Computed values

Ag2O6TeZr in R3; DFT-HSE06; cell volume (hexagonal axes): 426.1 Å³; number of atoms in the cell: 30; volume per atom: 14.20 Å³
ZrTeSe in P21/m; optB86b-vdW; cell volume (6 atoms): 167.8 Å³